Calculated properties

Formula	Symmetry	Functional	Remark	Result
InNaSe2	#166	r2SCAN+SOC	-	undoped thermopower S at 900 K with relaxation time inversely proportional to the DOS -809 μV K⁻¹
CuYS2	#62	r2SCAN+SOC	-	undoped thermopower S at 900 K with relaxation time inversely proportional to the DOS -376 μV K⁻¹
Sr3BaGe2	#26	r2SCAN+SOC	The undoped crystal's own electrons and holes change the coefficient by 10 μV/K or more up to 10¹⁸ per cm³ at 600 K and up to 10¹⁹ at 900 K, and the second set's often at heavier doping and lower temperature too. Those values, of which some even have their sign reversed, hang on the gap, and on giving electrons and holes the same relaxation time. r2SCAN usually makes a gap too narrow. HSE06 gives these bands a gap of 0.54 eV	undoped thermopower S at 300 K with relaxation time inversely proportional to the DOS -458 μV K⁻¹; undoped thermopower S at 600 K with relaxation time inversely proportional to the DOS -271 μV K⁻¹; undoped thermopower S at 900 K with relaxation time inversely proportional to the DOS -205 μV K⁻¹
Na3NpO6H2	#43	r2SCAN+SOC	The undoped crystal's own electrons and holes change the coefficient by 10 μV/K or more up to 10¹⁸ per cm³ at 900 K, and the second set's often at heavier doping and lower temperature too. Those values hang on the gap, and on giving electrons and holes the same relaxation time. r2SCAN usually makes a gap too narrow. HSE06 gives these bands a gap of 3.14 eV; The holes are so heavy that they may hop rather than move in bands, which the calculation assumes	undoped thermopower S at 900 K with relaxation time inversely proportional to the DOS 767 μV K⁻¹
Mg2TiTa2N6	C2/m	r2SCAN+SOC	The undoped crystal's own electrons and holes change the coefficient by 10 μV/K or more up to 10¹⁸ per cm³ at 900 K, and the second set's often at heavier doping and lower temperature too. Those values hang on the gap, and on giving electrons and holes the same relaxation time. r2SCAN usually makes a gap too narrow. HSE06 gives these bands a gap of 1.65 eV	undoped thermopower S at 600 K with relaxation time inversely proportional to the DOS -212 μV K⁻¹; undoped thermopower S at 900 K with relaxation time inversely proportional to the DOS -184 μV K⁻¹
Cu2HgSnS4	I-42m	r2SCAN+SOC	The undoped crystal's own electrons and holes change the coefficient by 10 μV/K or more up to 10¹⁹ per cm³ at 300 K, up to 10²⁰ at 600 K and up to 10²⁰ at 900 K, and the second set's often at heavier doping and lower temperature too. Those values, of which some even have their sign reversed, hang on the gap, and on giving electrons and holes the same relaxation time. r2SCAN usually makes a gap too narrow. HSE06 gives these bands a gap of 0.70 eV	undoped thermopower S at 300 K with relaxation time inversely proportional to the DOS -54 μV K⁻¹; undoped thermopower S at 600 K with relaxation time inversely proportional to the DOS -36 μV K⁻¹; undoped thermopower S at 900 K with relaxation time inversely proportional to the DOS -31 μV K⁻¹
hexagonal sodium antimonide	#194	HSE06+SOC	-	undoped thermopower S at 600 K with relaxation time inversely proportional to the DOS -708 μV K⁻¹; undoped thermopower S at 900 K with relaxation time inversely proportional to the DOS -463 μV K⁻¹
ZrSeS	#156	r2SCAN+SOC	The undoped crystal's own electrons and holes change the coefficient by 10 μV/K or more up to 10¹⁹ per cm³ at 900 K, and the second set's often at heavier doping and lower temperature too. Those values hang on the gap, and on giving electrons and holes the same relaxation time. r2SCAN usually makes a gap too narrow. HSE06 gives these bands a gap of 1.19 eV	undoped thermopower S at 600 K with relaxation time inversely proportional to the DOS 411 μV K⁻¹; undoped thermopower S at 900 K with relaxation time inversely proportional to the DOS 259 μV K⁻¹
chalcopyrite cadmium germanium phosphide	#122	r2SCAN+SOC	-	undoped thermopower S at 900 K with relaxation time inversely proportional to the DOS -670 μV K⁻¹
3R-zirconium dichloride	#160	r2SCAN+SOC	The undoped crystal's own electrons and holes change the coefficient by 10 μV/K or more up to 10¹⁸ per cm³ at 900 K, and the second set's often at heavier doping and lower temperature too. Those values hang on the gap, and on giving electrons and holes the same relaxation time. r2SCAN usually makes a gap too narrow. HSE06 gives these bands a gap of 1.36 eV	undoped thermopower S at 600 K with relaxation time inversely proportional to the DOS 400 μV K⁻¹; undoped thermopower S at 900 K with relaxation time inversely proportional to the DOS 327 μV K⁻¹
SnZnCu2Te3Se	#8	HSE06+SOC	-	undoped thermopower S at 300 K with relaxation time inversely proportional to the DOS -355 μV K⁻¹; undoped thermopower S at 600 K with relaxation time inversely proportional to the DOS -229 μV K⁻¹; undoped thermopower S at 900 K with relaxation time inversely proportional to the DOS -171 μV K⁻¹
YAgSeS	P21	r2SCAN+SOC	-	undoped thermopower S at 900 K with relaxation time inversely proportional to the DOS -178 μV K⁻¹
BaBi2Se4	Cmcm	r2SCAN+SOC	The undoped crystal's own electrons and holes change the coefficient by 10 μV/K or more up to 10¹⁹ per cm³ at 600 K and up to 10²⁰ at 900 K, and the second set's often at heavier doping and lower temperature too. Those values, of which some even have their sign reversed, hang on the gap, and on giving electrons and holes the same relaxation time. r2SCAN usually makes a gap too narrow. HSE06 gives these bands a gap of 0.38 eV	undoped thermopower S at 300 K with relaxation time inversely proportional to the DOS -418 μV K⁻¹; undoped thermopower S at 600 K with relaxation time inversely proportional to the DOS -208 μV K⁻¹; undoped thermopower S at 900 K with relaxation time inversely proportional to the DOS -139 μV K⁻¹
SrTeSe2	#6	HSE06+SOC	-	undoped thermopower S at 600 K with relaxation time inversely proportional to the DOS -516 μV K⁻¹; undoped thermopower S at 900 K with relaxation time inversely proportional to the DOS -362 μV K⁻¹
SnZnCuAgTe4	#82	HSE06+SOC	-	undoped thermopower S at 300 K with relaxation time inversely proportional to the DOS -377 μV K⁻¹; undoped thermopower S at 600 K with relaxation time inversely proportional to the DOS -188 μV K⁻¹; undoped thermopower S at 900 K with relaxation time inversely proportional to the DOS -127 μV K⁻¹
AgAsSe3F6	#12	r2SCAN+SOC	-	undoped thermopower S at 900 K with relaxation time inversely proportional to the DOS -486 μV K⁻¹
CsCl-type RhSc	-	r2SCAN+SOC	The undoped crystal's own electrons and holes change the coefficient by 10 μV/K or more up to 10²¹ per cm³ at 300 K, up to 10²¹ at 600 K and up to 10²¹ at 900 K, and the second set's often at heavier doping and lower temperature too. Those values, of which some even have their sign reversed, hang on the overlap, and on giving electrons and holes the same relaxation time	undoped thermopower S at 300 K with relaxation time inversely proportional to the DOS 7 μV K⁻¹; undoped thermopower S at 600 K with relaxation time inversely proportional to the DOS 15 μV K⁻¹; undoped thermopower S at 900 K with relaxation time inversely proportional to the DOS 21 μV K⁻¹
InNbO3	R-3	HSE06+SOC	-	undoped thermopower S at 900 K with relaxation time inversely proportional to the DOS 832 μV K⁻¹
CoLaC2	#9	HSE06+SOC	-	undoped thermopower S at 300 K with relaxation time inversely proportional to the DOS -382 μV K⁻¹; undoped thermopower S at 600 K with relaxation time inversely proportional to the DOS -174 μV K⁻¹; undoped thermopower S at 900 K with relaxation time inversely proportional to the DOS -97 μV K⁻¹
AgK2As	#63	r2SCAN+SOC	-	undoped thermopower S at 900 K with relaxation time inversely proportional to the DOS -829 μV K⁻¹